Computed values

When La3Ga5ZrO14 (space group P321) (at 600 K) is calculated with DFT-r2SCAN, the cubic anharmonic force as a percentage of the harmonic force at classical thermal displacements is 23, the % of heat-carrying phonon scattering from 4ph processes is 25 and the tunnelling contribution as a percentage of thermal conductivity is 65.

When Ba$_3$Rh$_2$HfO$_9$ (space group P$\bar{3}$m1) (calculated at 300 K) is calculated with DFT-r2SCAN, the cubic anharmonic force as a percentage of the harmonic force at classical thermal displacements is 17, the % of heat-carrying phonon scattering from 4ph processes is 11 and the tunnelling contribution as a percentage of thermal conductivity is 9.

We ran DFT-r2SCAN on Cu$_2$Al$_2$TeSe$_3$ (space group C2) (calculated at 600 K) and found that its cubic anharmonic force as a percentage of the harmonic force at classical thermal displacements is 28, its % of heat-carrying phonon scattering from 4ph processes is 23 and its tunnelling contribution as a percentage of thermal conductivity is 6.

We ran r2SCAN+rVV10 on Sr2GeSe4 (space group Ama2) (at 300 K) and found that its cubic anharmonic force as a percentage of the harmonic force at classical thermal displacements is 19, its % of heat-carrying phonon scattering from 4ph processes is 15 and its tunnelling contribution as a percentage of thermal conductivity is 28.

We ran r2SCAN+rVV10 on Ba$_2$CaSe$_3$ (space group P$\bar{3}$m1) (calculated at 300 K) and found that its cubic anharmonic force as a percentage of the harmonic force at classical thermal displacements is 19, its % of heat-carrying phonon scattering from 4ph processes is 10 and its tunnelling contribution as a percentage of thermal conductivity is 2.

We ran DFT-r2SCAN on Li2ZnW2O8 (space group P-1) (at 300 K) and found that its cubic anharmonic force as a percentage of the harmonic force at classical thermal displacements is 15, its % of heat-carrying phonon scattering from 4ph processes is 12 and its tunnelling contribution as a percentage of thermal conductivity is 13.

We ran DFT-r2SCAN on DyZnPO (space group R$\bar{3}$m) (calculated at 300 K) and found that its cubic anharmonic force as a percentage of the harmonic force at classical thermal displacements is 18, its % of heat-carrying phonon scattering from 4ph processes is 7 and its tunnelling contribution as a percentage of thermal conductivity is 2.

We ran DFT-r2SCAN on Si$_2$BP (space group I$\bar{4}$2d) (calculated at 600 K) and found that its cubic anharmonic force as a percentage of the harmonic force at classical thermal displacements is 18, its % of heat-carrying phonon scattering from 4ph processes is 9 and its tunnelling contribution as a percentage of thermal conductivity is 1.

When CuFeCr$_4$Se$_8$ (space group F$\bar{4}$3m) (calculated at 600 K) is calculated with DFT-r2SCAN, the cubic anharmonic force as a percentage of the harmonic force at classical thermal displacements is 26, the % of heat-carrying phonon scattering from 4ph processes is 11 and the tunnelling contribution as a percentage of thermal conductivity is 5.

We ran DFT-r2SCAN on GdB3O6 (space group C2/c) (at 300 K) and found that its cubic anharmonic force as a percentage of the harmonic force at classical thermal displacements is 12, its % of heat-carrying phonon scattering from 4ph processes is 12 and its tunnelling contribution as a percentage of thermal conductivity is 11.

We ran DFT-r2SCAN on Li$_4$NCl (space group R$\bar{3}$m) (calculated at 300 K) and found that its cubic anharmonic force as a percentage of the harmonic force at classical thermal displacements is 21, its % of heat-carrying phonon scattering from 4ph processes is 12 and its tunnelling contribution as a percentage of thermal conductivity is 12.

We ran DFT-r2SCAN on Tb$_2$CuGe$_4$O$_{12}$ (space group P$\bar{1}$) (calculated at 300 K) and found that its cubic anharmonic force as a percentage of the harmonic force at classical thermal displacements is 15, its % of heat-carrying phonon scattering from 4ph processes is 14 and its tunnelling contribution as a percentage of thermal conductivity is 9.